According to PBEsol+DMFT, FeB-type MnB (Pnma) (-2% biaxial strain in the (100) plane) has a theoretical band-gap energy of 0.0 eV. In the lab, unstrained MnB (Pnma) shows a band gap of 0 eV (a metal, no gap).

At the r²SCAN+U level, Fe₆O₇F₅ (C2) shows a single-axis rms displacement u_rms (Fe, 298 K) of 0.070 Å, a single-axis rms displacement u_rms (O, 298 K) of 0.081 Å and a single-axis rms displacement u_rms (F, 298 K) of 0.093 Å.

At the r²SCAN level, InNiSc (Pmma) shows an electron occupation of the 3d subshell per scandium atom of 1.9, an occupied Sc 3d band centre relative to E_F of -1.86 eV, an electron occupation of the 3d subshell per nickel atom of 8.9, an occupied Ni 3d band centre relative to E_F of -1.83 eV, an electron occupation of the 5s subshell per indium atom of 1.2 and an occupied In 5s band centre relative to E_F of -5.94 eV.

According to r²SCAN, the (001) facet of PbMgBa (P4/nmm) has a surface energy γ of 0.3 J m⁻².

According to optB88-vdW, Au₄Y₄SiGe₃ (Cm) (biaxially strained by +2.4% in the (010) plane) has a DOS near E_F (about ±0.4 eV) of 0.417 states/eV per atom.

According to HSE, TaInSr₂O₆ (Fm-3m) has an optical permittivity ε_opt of 3.88, an index of refraction of 1.97, a birefringence of 0.000, a reflectivity below the band gap of 0.106 and an electronic part of the polarisability (α_el) of 16.0 Å³ per formula unit.

According to HSE, a mercury-on-magnesium antisite in HgMg₂S₃ (Fdd2) (16b site (0.0, 0.17, 0.5)) has a (2+/0) transition level above the valence band of 0.23 eV and a (2+/0) transition level below the conduction band of 2.52 eV.

According to r²SCAN, ScTi2N (Cmmm) has a volume of 15 Å³/atom.

At the HSE level, Ca₃AsBrCl₂ (P4/mmm) shows an electron effective mass of 0.41 m_e.

According to r²SCAN, harmonic, ZnIr₂Fe₂Ti₂Si (P4mm) has an RMS displacement of Zn along one axis at 298 K (r2SCAN) of 0.061 Å.

According to r²SCAN+rVV10, BiAu₂BaP (P2₁/m) has a Ba 5d PDOS at E_F (states/eV/Ba atom) of 0.10, an Au 5d PDOS at E_F (states/eV/Au atom) of 0.061, a Bi 6s PDOS at E_F (states/eV/Bi atom) of 0.030, a Bi 6p PDOS at E_F (states/eV/Bi atom) of 0.37 and a P 3p PDOS at E_F (states/eV/P atom) of 0.15.

According to r²SCAN+rVV10, BaGeS₃ (P2₁/c) has a second-order elastic constant C44 of 22.7 GPa, a second-order elastic constant C55 of 20.3 GPa, a second-order elastic constant C66 of 19.9 GPa, a second-order elastic constant C15 of 5.7 GPa, a second-order elastic constant C25 of 4.4 GPa and a second-order elastic constant C35 of -2.3 GPa.